Mo2O3N in P21 was studied in DFT-r2SCAN, where its volume of the conventional unit cell (12 atoms) equals 132.6 Å³.
Mo2OsTe4 in P-1 was studied in DFT-r2SCAN, where its volume of the unit cell (Z = 2) equals 364.6 Å³.
rock-salt SnSe in Fm-3m was studied in DFT-r2SCAN, where its unit-cell volume equals 217.1 Å³ and its number of formula units Z equals 4.
hexagonal Au1 Ba1 O2 in P6_3/mmc, No. 194 was studied in DFT-r2SCAN, where its unit cell volume equals 186.9 Å³, its number of atoms in the cell equals 8 and its volume per atom equals 23.36 Å³.
Within DFT (LDA), orthorhombic ordered Ga0.5Al0.5As in Pmn2_1, No. 31 is found to have a unit-cell volume of 180.5 Å³, a number of atoms in the cell of 8 and a volume per atom of 22.56 Å³.
Within SOGGA, CaPb2Te3 in P-3m1 is found to have a cell volume of 194.9 Å³ and a number of formula units Z of 1.
orthorhombic Cr1 Se3 Th1 in Pnma, No. 62 was studied in DFT-r2SCAN, where its conventional cell volume equals 476.8 Å³, its number of formula units Z equals 4 and its volume per atom equals 23.84 Å³.
Within r2SCAN+rVV10, Zr2NbTe7 in I4/mmm is found to have a unit cell volume (40 atoms) of 1028 Å³ and a volume per atom of 25.71 Å³.
Within DFT-PBEsol, cubic perovskite BaTiO3 is found to have a unit-cell volume of 62.67 Å³ and a number of formula units Z of 1.
Within SevenNet-0 (machine-learned potential), orthorhombic Fe2 Ni1 Pt1 in Cmmm, No. 65 is found to have a volume of the conventional unit cell (Z = 2) of 100.6 Å³.
Within SevenNet-0 (machine-learned potential), trigonal Hf2 N2 S1 in P-3m1, No. 164 is found to have a cell volume V (5 atoms) of 71.69 Å³.
Within DFT-r2SCAN, AgAuS in P21/m is found to have a unit cell volume (Z = 2) of 137.0 Å³.
hexagonal Rb1 Te1 in P6_3/mmc, No. 194 was studied in vdW-DF-cx, where its volume of the conventional unit cell equals 180.0 Å³ and its number of atoms in the cell equals 4.
orthorhombic La1 O1 Se1 in Cmce, No. 64 was studied in DFT-r2SCAN, where its cell volume V equals 504.2 Å³ and its number of formula units Z equals 8.
Ga1 P1 was studied in SCAN, where its conventional cell volume (8 atoms) equals 164.1 Å³.
triclinic Ga4 In1 Mg2 in P1, No. 1 was studied in DFT-r2SCAN, where its volume of the unit cell equals 282.2 Å³ and its number of atoms in the cell equals 14.
Sr9Ni3O14 in Pmmm was studied in DFT-r2SCAN, where its unit cell volume equals 369.7 Å³, its number of atoms in the cell equals 26 and its volume per atom equals 14.22 Å³.
monoclinic Al6 Ga1 N8 Sc1 in C2/m, No. 12 was studied in MACE-MPA-0 (machine-learned potential), where its unit cell volume (32 atoms) equals 289.8 Å³ and its volume per atom equals 9.056 Å³.
cubic ordered ZnSe0.25S0.75 in P-43m, No. 215 was studied in r2SCAN+rVV10, where its unit cell volume (8 atoms) equals 160.7 Å³.
Within GFN1-xTB (tight binding), tetragonal Ag1 Br2 Cu1 in P-4m2, No. 115 is found to have a unit cell volume (Z = 1) of 111.2 Å³.
monoclinic Ni1 O4 Sr3 in C2/m, No. 12 was studied in r2SCAN+U, where its volume of the conventional unit cell (Z = 6) equals 714.7 Å³.
orthorhombic Nb1 Ta1 W1 in Amm2, No. 38 was studied in DFT-r2SCAN, where its unit cell volume equals 206.4 Å³ and its number of atoms in the cell equals 12.
triclinic Cr3 S4 V1 in P-1, No. 2 was studied in DFT-r2SCAN, where its volume of the unit cell equals 129.3 Å³ and its number of atoms in the cell equals 8.
Within r2SCANh, Sr15ZnIn16O40 in P1 is found to have a volume of the conventional unit cell of 1104 Å³ and a number of formula units Z of 1.
rhombohedral C1 N4 V5 in R-3m, No. 166 was studied in DFT-PBEsol, where its unit cell volume (hexagonal axes) equals 255.2 Å³ and its number of formula units Z equals 3.
Within r2SCAN+D3(BJ), orthorhombic S4 V1 W1 in Cmm2, No. 35 is found to have a conventional cell volume of 211.3 Å³ and a number of atoms in the cell of 12.
Within DFT-r2SCAN, inverse spinel CuGa2O4 in Imma, No. 74 is found to have a volume of the unit cell of 285.9 Å³ and a number of formula units Z of 4.
stishovite (SiO2) in P4_2/mnm, No. 136 was studied in MACE-MPA-0+D3(BJ) (machine-learned potential), where its cell volume (Z = 2) equals 47.92 Å³.
rhombohedral C3 Hf1 Si1 Ti3 in R3m, No. 160 was studied in DFT-PBEsol, where its volume of the unit cell (hexagonal axes) equals 288.3 Å³ and its number of formula units Z equals 3.
Within vdW-DF-C09, hexagonal Hf3 Si5 in P-62m, No. 189 is found to have a cell volume V of 130.1 Å³, a number of atoms in the cell of 8 and a volume per atom of 16.26 Å³.
Within DFT-r2SCAN, tetragonal Cu12 Fe1 In3 in P4/mmm, No. 123 is found to have a volume of the conventional unit cell (16 atoms) of 213.2 Å³ and a volume per atom of 13.32 Å³.
monoclinic ordered Rb0.5Li1.5S in C2/m, No. 12 was studied in DFT-r2SCAN, where its cell volume V (24 atoms) equals 496.6 Å³.